Simulation summary

RbSrBO3 (space group #194) was studied in r2SCAN, where its volume of the unit cell (12 atoms) equals 187.8 Å³ and its volume per atom equals 15.65 Å³.
Within r2SCAN+rVV10, Na2Ho2SnGe3Te8 (space group #6) is found to have a unit cell volume (16 atoms) of 484.5 Å³ and a volume per atom of 30.28 Å³.
K2TaNbS6 (space group #123) was studied in PBE, where its volume of the conventional unit cell (10 atoms) equals 230.5 Å³.
LaNi3CuZn (space group #10) was studied in r2SCAN, where its cell volume V (6 atoms) equals 88.68 Å³ and its volume per atom equals 14.78 Å³.
rhombohedral YOF (space group R-3m) was studied in r2SCAN, where its unit cell volume (hexagonal axes, Z = 6) equals 236.0 Å³.
Rh5Si3 (space group #55) was studied in MACE-MPA-0 (machine-learned potential), where its volume of the unit cell (16 atoms) equals 215.6 Å³.
MnSnI4 (space group P2/c) was studied in r2SCAN+U+rVV10, where its cell volume V equals 451.0 Å³ and its number of atoms in the cell equals 12.
Within PBEsol+D3(BJ), Cs2La2SSe3 (space group P3m1) is found to have a cell volume V of 261.2 Å³ and a number of atoms in the cell of 8.
WZ indium phosphide was studied in Vashishta (force field), where its unit cell volume (4 atoms) equals 103.4 Å³ and its volume per atom equals 25.84 Å³.
Sr2HgWO6 (space group C2/m) was studied in r2SCAN, where its unit-cell volume equals 283.0 Å³ and its number of formula units Z equals 2.
Within PBE+D3(BJ), high quartz (silica) is found to have a unit cell volume of 124.6 Å³, a number of formula units Z of 3 and a volume per atom of 13.84 Å³.
NbMoSi2C4 (space group P3m1) was studied in MACE-MPA-0 (machine-learned potential), where its unit cell volume (8 atoms) equals 97.37 Å³ and its volume per atom equals 12.17 Å³.
In5P4Sb (space group #160) was studied in PET-OMat-S+D3(BJ) (machine-learned potential), where its unit cell volume (hexagonal axes) equals 817.9 Å³ and its number of formula units Z equals 3.
InGaAl2N4 (space group #6) was studied in r2SCAN, where its conventional cell volume equals 94.94 Å³ and its number of atoms in the cell equals 8.
Within r2SCAN+U+rVV10, K3InV2Cl9 (space group P-3m1) is found to have a unit cell volume of 419.5 Å³ and a number of formula units Z of 1.
Within N12, ZrAu2Al (space group #225) is found to have a volume of the conventional unit cell of 286.5 Å³ and a number of formula units Z of 4.
Within HSE06, wurtzite gallium nitride (space group #186) is found to have a cell volume V of 45.48 Å³ and a number of formula units Z of 2.
Within PBEsol, Ti2CuAl (space group #156) is found to have a unit cell volume of 60.45 Å³ and a number of formula units Z of 1.
Within PET-OMat-S (machine-learned potential), CuAgCdGeS2Te2 (space group #5) is found to have a volume of the unit cell of 420.8 Å³, a number of formula units Z of 2 and a volume per atom of 26.30 Å³.
Within MACE-MPA-0 (machine-learned potential), ScBi2O4I (space group #123) is found to have a cell volume V of 142.8 Å³, a number of formula units Z of 1 and a volume per atom of 17.85 Å³.
Within PBEsol, ZrRuAg2 (space group I4/mmm) is found to have a unit-cell volume of 131.7 Å³ and a number of formula units Z of 2.
Within MACE-MPA-0 (machine-learned potential), K6OSe2 (space group #164) is found to have a conventional cell volume of 265.0 Å³, a number of atoms in the cell of 9 and a volume per atom of 29.45 Å³.
KOH (potassium hydroxide) (space group #160) was studied in BLYP, where its unit cell volume (hexagonal axes, Z = 3) equals 149.3 Å³.
Within r2SCAN, CsMgH3 (space group Pm-3m) is found to have a unit cell volume (5 atoms) of 76.35 Å³.
Within r2SCAN+rVV10, GeAs2S5 (space group #13) is found to have a conventional cell volume of 383.8 Å³, a number of formula units Z of 2 and a volume per atom of 23.99 Å³.
In2AlPAs2 (space group #156) was studied in PET-OMat-S+D3(BJ) (machine-learned potential), where its volume of the unit cell equals 306.5 Å³ and its number of atoms in the cell equals 12.
Within MACE-MPA-0 (machine-learned potential), V8CrMo (space group #12) is found to have a cell volume V of 267.4 Å³ and a number of atoms in the cell of 20.
Within PBE, LiMgAs (space group F-43m) is found to have a unit cell volume (12 atoms) of 239.4 Å³.
SiGe (space group Cm) was studied in PET-OMat-S (machine-learned potential), where its unit-cell volume (24 atoms) equals 526.9 Å³.
MnNi2Cu2 (space group #139) was studied in PET-OMat-S (machine-learned potential), where its unit-cell volume (Z = 2) equals 116.4 Å³.
Within HSE06, YGdAl4 (space group F-43m) is found to have a conventional cell volume (Z = 4) of 490.8 Å³.
Within PBE, Zn2SSe (space group P-4m2) is found to have a volume of the conventional unit cell of 87.14 Å³ and a number of formula units Z of 1.